First-principles data

formula; space group; method; remark; total spin moment [μB/formula unit]
tetragonal BeCoI4; I-4; r2SCAN+U+rVV10; -; 0.00
cubic NiCo; Pm-3m; mBEEF; -; 2.65
clinohedrite (CaZnSiO4·H2O); -; GGA-PBEsol; -; 0.00
CoPtPdNi; P2/m; DFT-LDA; another spin order may be lower; 3.27
Pt4CuAl; P2/m; r²SCAN; -; 0.00
NdOBr; Cmme; PBE0; -; 0.00
monoclinic SnIrS4; Pm; r2SCAN+rVV10; -; 0.00
β-NiMn; -; GGA-PBEsol; -; 4.31
Ca7Ge2S6; R-3m; r2SCAN+rVV10; -; 0.00
tetragonal K3NiO2; P4_2/mnm; GGA-PBEsol; -; 1.00
orthorhombic MgAgAl; Pnma; r²SCAN; -; 0.00
orthorhombic NaLu3O4I2; Cmcm; GGA-PBE; -; 0.00